Calculated properties

Hf2TiS5Se (Cm), sheet, 2 layers
functional: r²SCAN+D3(BJ)
cleavage energy: 0.38 J m-2

rhombohedral zirconium sulfide ZrS₂ (R-3m, #166), free-standing 2D crystal, 3 layers
functional: PET-OMat-S+D3(BJ) (machine-learned potential)
cleavage energy: 0.42 J m-2

monoclinic ordered MoSe₀.₅Te₁.₅ (P2/m, #10), free-standing 2D crystal, 1 layer
functional: r²SCAN+rVV10
cleavage energy: 0.37 J m-2

orthorhombic hafnium tin sulfide HfSnS₄ (Pmc2₁, #26), free-standing 2D crystal, 3 layers
functional: PET-OMAD-S+D3(BJ) (machine-learned potential)
cleavage energy: 0.56 J m-2

monoclinic HfS₂Br₂ (C2/m, #12), free-standing 2D crystal, 2 layers
functional: r²SCAN+D3(BJ)
cleavage energy: 0.24 J m-2

monoclinic Sb₂SSeTe (C2/m, #12), free-standing 2D crystal, 3 layers
functional: DFT (LDA)
cleavage energy: 0.23 J m-2

CuO2 (R-3m), sheet, 2 layers
functional: rev-vdW-DF2
cleavage energy: 0.51 J m-2

monoclinic SnTeS₄ (P2/m, #10), free-standing 2D crystal, 4 layers
functional: PET-OMat-S+D3(BJ) (machine-learned potential)
cleavage energy: 0.33 J m-2

monoclinic hafnium tin sulfide Hf₃SnS₈ (P2/m, #10), free-standing 2D crystal, 1 layer
functional: rVV10
cleavage energy: 0.36 J m-2

HfTi2Se6 (P-31m), sheet, 1 layer
functional: r²SCAN+rVV10
cleavage energy: 0.33 J m-2

monoclinic manganese nickel sulfide MnNi₂S₆ (C2/m, #12), free-standing 2D crystal, 2 layers
functional: r²SCAN+rVV10
cleavage energy: 0.35 J m-2

trigonal P₂WO₈ (P-3m1, #164), free-standing 2D crystal, 2 layers
functional: r²SCAN+rVV10
cleavage energy: 0.91 J m-2

orthorhombic magnesium tin oxide MgSn₂O₃ (Pmm2, #25), free-standing 2D crystal, 1 layer
functional: r²SCAN+D3(BJ)
cleavage energy: 0.40 J m-2

rhombohedral SiSbTe₃ (R-3, #148), free-standing 2D crystal, 2 layers
functional: HSE06+D3
cleavage energy: 0.21 J m-2

monoclinic ordered W₀.₅Mo₀.₅SeTe (C2/m, #12), free-standing 2D crystal, 1 layer
functional: SevenNet-l3i5+D3(BJ) (machine-learned potential)
cleavage energy: 0.58 J m-2

At (Cmce), sheet, 2 layers
functional: HSE06+D3
cleavage energy: 0.16 J m-2